DFT results

HSE06 gives corundum-type V2O3 a net magnetic moment of 0.00 μB/formula unit.
rev-vdW-DF2 predicts that Si2ON2 in R-3m, no. 166 has a total magnetic moment of 0.00 μB/formula unit.
r2SCAN gives V4K2F13 in I4/mmm, no. 139 a net moment per formula unit of 0.00 μB.
r2SCAN gives Ni3MgB2 in P6/mmm, no. 191 a net moment of 0.00 μB per formula unit.
PBE gives PdLa in Cmcm, no. 63 a magnetic moment of 0.00 μB per formula unit.
r2SCAN+rVV10 gives TlSbP2Se6 in P2_1, no. 4 a total spin moment per formula unit of 0.00 μB.
r2SCAN+rVV10 predicts that GdBO3 in P2_1/m, no. 11 (remark: the magnetic order is undecided) has a net moment of 0.00 μB/formula unit.
BLYP gives TiTaO4 in R-3m (remark: another spin order may be lower) a net moment of 0.98 μB per formula unit.
HSE06+D3 predicts that Cu2Tl2GeS4 in Ibam, no. 72 has a magnetic moment of 0.00 μB/formula unit.
r2SCAN+rVV10 predicts that RbK2F7 in C2/m has a net moment per formula unit of 0.00 μB.
HSE06+D3 predicts that Zr2Te3Cl8 in C2, no. 5 has a net moment of 0.00 μB/formula unit.
r2SCAN predicts that InAgF5 in Immm, no. 71 has a net moment per formula unit of 0.00 μB.
vdW-DF-cx gives 1T-NbTe2 in P-3m1, no. 164 a magnetic moment of 0.00 μB/formula unit.
r2SCAN gives Hf3Si2 in P4/mbm, no. 127 a magnetic moment of 0.00 μB per formula unit.
r2SCANh gives LuSc7In24S48 in R3 a total spin moment of 0.00 μB per formula unit.
rev-vdW-DF2 predicts that β-Ga2Se3 in Cc has a total magnetic moment of 0.00 μB/formula unit.
HSE06 predicts that CoGeO3 in R32, no. 155 (remark: another spin order may be lower) has a total spin moment of 3.0 μB per formula unit.
rVV10 predicts that TiMgSnTe4 in R3m, no. 160 has a total magnetic moment of 0.35 μB per formula unit.
r2SCAN predicts that AlGaLiSiSb in R3m, no. 160 has a net moment of 0.00 μB/formula unit.
r2SCAN gives Ga3AuAs2Te2 in P-4m2, no. 115 a magnetic moment of 0.00 μB/formula unit.
PBEsol gives VTa2NbS8 in Pmmm (remark: another spin order may be lower) a total magnetic moment of 0.90 μB per formula unit.
PBEsol predicts that CdHgMg in P4mm, no. 99 has a magnetic moment of 0.00 μB per formula unit.
r2SCAN gives ZrZnBa2S5 in Pmc2_1, no. 26 a magnetic moment of 0.00 μB per formula unit.
r2SCAN predicts that Pd3CoLa4 in Pmm2, no. 25 has a net moment of 0.00 μB/formula unit.
vdW-DF-cx predicts that ReK2F4Cl2 in P4/mmm, no. 123 (remark: another spin order may be lower) has a magnetic moment per formula unit of 3.34 μB.
HSE06 gives ZrMnCo3Cu in R3m (remark: another spin order may be lower) a total spin moment of 8.60 μB/formula unit.
PBE predicts that Ga2Ni4Sc in P4_2/mnm, no. 136 has a total magnetic moment of 0.00 μB/formula unit.
r2SCAN predicts that Fe6NiGaN in F-43m has a total magnetic moment per formula unit of 16.37 μB.
r2SCAN+U predicts that PtTiF4 in P4/nmm (remark: the magnetic order is undecided) has a total spin moment per formula unit of 0.74 μB.
r2SCAN gives RuLiGe in Cmcm, no. 63 a net magnetic moment of 0.00 μB/formula unit.
r2SCAN+rVV10 predicts that BiYOSe2 in P-3m1, no. 164 has a net magnetic moment of 0.00 μB per formula unit.
HSE06 gives RuLiBr4 in I-4, no. 82 (remark: doubtful: a missing or small moment may come from starting with too little spin, or none; another spin order may be lower) a net moment of 1.00 μB/formula unit.